Calculations on Y₃Ag₃Ge₂Si (space group P-62m, hexagonal) with r2SCAN yield an imaginary part of the interband dielectric function at 3 eV of 20 and an imaginary part of the interband dielectric function at 5 eV of 7.3. Calculations on EuRuGe (space group P4/nmm, tetragonal) with r2SCAN yield an imaginary part of the interband dielectric function at 0.5 eV of 34, an imaginary part of the interband dielectric function at 0.75 eV of 17, an imaginary part of the interband dielectric function at 1 eV of 18, an imaginary part of the interband dielectric function at 1.25 eV of 27, an imaginary part of the interband dielectric function at 1.5 eV of 24 and an imaginary part of the interband dielectric function at 2 eV of 14.